Simulation summary

La4Ir2Ag (space group R-3m) was studied in r²SCAN+rVV10, where its hyperbolic window width equals 0.00 eV and its average interband ε₂ between 800 and 2500 nm equals 36.
Within r2SCAN, Sr3Pd8Au (space group R-3m, No. 166) is found to have a closest Pd–Pd contact distance of 2.72 angstrom, a closest Pd–Au contact distance of 2.77 angstrom and a closest Sr–Pd contact distance of 3.13 angstrom.
Within r²SCAN+SOC, electrons in the conduction band of CdZn4Te5 (space group P3m1, No. 156) is found to have a highest power factor normalised by the relaxation time at 300 K with a Seebeck coefficient of magnitude no less than 100 microvolts per K of 1.3 ×10¹⁰ W/(m K² s) and a highest power factor normalised by the relaxation time at 600 K with a Seebeck coefficient of magnitude no less than 100 microvolts per K of 4.9 ×10¹⁰ W/(m K² s).
Ca3Si9B36C (space group R3m) was studied in r2SCAN, where its maximum polar-mode LO frequency ωLO equals 1060 cm⁻¹.